Within DFT (r2SCAN), hexagonal AgMg₅Ca₃ (P6̄2m, no. 189) is found to have a bulk modulus B_0 of 32 GPa.
tetragonal In₅Pd₄Ni (P4/mmm, no. 123) was studied in DFT (r2SCAN), where its bulk modulus B_0 equals 135 GPa.
monoclinic Ti₂Hf₂C₃ (C2/m, no. 12) was studied in DFT (r2SCAN), where its bulk modulus B_0 equals 195 GPa.
BaAuSb (P63/mmc) was studied in r2SCAN+rVV10, where its bulk modulus B_0 equals 53 GPa.
Within r2SCAN+rVV10, rhombohedral BiSnSb₂ (R3̄m, no. 166) is found to have a bulk modulus B_0 of 59 GPa.
tetragonal InTl₃Se₄ (I4̄2m, no. 121) was studied in r2SCAN+rVV10, where its bulk modulus B_0 equals 31 GPa.
hexagonal sodium titanium disulfide (NaTiS₂) (P6₃/mmc, no. 194) was studied in DFT (r2SCAN), where its bulk modulus B_0 equals 63 GPa.
monoclinic Zr₂HfBa₂O₈ (C2/m, no. 12) was studied in DFT (PBEsol), where its bulk modulus B_0 equals 111 GPa.